[DFT-r2SCAN] Ga₂La₃Li₂Ge₃O₅ (space group R3̄m): volume of the unit cell (hexagonal axes, Z = 6) = 1529 Å³
[r2SCAN+U] AlWO5 (space group C2/c): volume of the unit cell (28 atoms) = 380.8 Å³
[r2SCAN+rVV10] V₃Nb₅S₂₀ (space group Cm): volume of the unit cell = 1074 Å³, number of atoms in the cell = 56
[DFT-r2SCAN] LaMnNi4 (space group P63/mmc): volume of the unit cell = 176.0 Å³, number of formula units Z = 2
[PET-OMAD-S (machine-learned potential)] HfSc3Ge4Sb4 (space group I4mm): volume of the unit cell = 495.0 Å³, number of formula units Z = 2, volume per atom = 20.63 Å³
[DFT-r2SCAN] Cu₂SiSSe₂ (space group Cmc2₁): volume of the unit cell = 467.5 Å³, number of formula units Z = 4, volume per atom = 19.48 Å³
[GAM] Mo₃V₂ (space group R3̄m): volume of the unit cell (hexagonal axes) = 222.0 Å³, number of atoms in the cell = 15
[SevenNet-0 (machine-learned potential)] GeSiCSn (space group P3m1): volume of the unit cell = 75.07 Å³, number of formula units Z = 1
[DFT-r2SCAN] Ir₄TbSr (space group R3̄m): volume of the unit cell (hexagonal axes, Z = 6) = 664.9 Å³
[DFT-PBEsol] Cu₂PdPtCo₂ (space group P4̄m2): volume of the unit cell = 85.63 Å³, number of formula units Z = 1
[DFT-r2SCAN] YPtSn (space group I41md): volume of the unit cell = 284.8 Å³, number of atoms in the cell = 12, volume per atom = 23.73 Å³
[r2SCAN+U] Rb₂PuB₂O₆ (space group R3̄m): volume of the unit cell (hexagonal axes) = 494.7 Å³, number of formula units Z = 3
[DFT-PBE] Sn₂Ge₃Si₃ (space group Cm): volume of the unit cell = 405.4 Å³, number of formula units Z = 2
[DFT-PBE] magnesium germanium nitride (space group R3̄m): volume of the unit cell (hexagonal axes, 12 atoms) = 117.4 Å³, volume per atom = 9.780 Å³
[DFT-r2SCAN] Al7Ta16NbO48 (space group Cmmm): volume of the unit cell (Z = 2) = 1562 Å³
[PET-OMat-S (machine-learned potential)] ottemannite tin sesquisulfide: volume of the unit cell = 508.5 Å³, number of formula units Z = 4, volume per atom = 25.42 Å³
[DFT-r2SCAN] diamond cubic Si (space group Fd-3m): volume of the unit cell (8 atoms) = 161.0 Å³
[DFT-r2SCAN] VAg₃Te₄ (space group P4̄3m): volume of the unit cell = 263.2 Å³, number of formula units Z = 1
[DFT-r2SCAN] TlLa₂NaSe₃S (space group Pm): volume of the unit cell = 240.8 Å³, number of atoms in the cell = 8
[r2SCAN+rVV10] GaInS₃ (space group Pnnm): volume of the unit cell = 446.8 Å³, number of atoms in the cell = 20
[revTPSS] InBN₂ (space group I4̄2d): volume of the unit cell = 154.6 Å³, number of atoms in the cell = 16, volume per atom = 9.660 Å³
[DFT (LDA)] chalcopyrite magnesium silicon nitride: volume of the unit cell (Z = 4) = 165.8 Å³
[DFT-r2SCAN] RhAuAl2 (space group Cm): volume of the unit cell = 118.1 Å³, number of atoms in the cell = 8
[DFT (LDA)] B1 strontium sulfide: volume of the unit cell (8 atoms) = 205.8 Å³